Simulation summary

PET-OMat-S (machine-learned potential) predicts that TiCo7 in Fm-3m has an E_form of -0.08 eV atom⁻¹.